First-principles data

formula & symmetry & method & result \\
\hline
SrInGa & Pnma, no. 62 & MACE-MPA-0 (machine-learned potential) & unit cell volume 325.2 Å³; number of atoms in the cell 12; volume per atom 27.10 Å³ \\
Sn$_{2}$GeSiO$_{8}$ & I-4, no. 82 & SevenNet-l3i5 (machine-learned potential) & volume of the unit cell 251.3 Å³; number of atoms in the cell 24 \\